BaCu2O4 (#88) by PBE => computed least direct gap 0.71 eV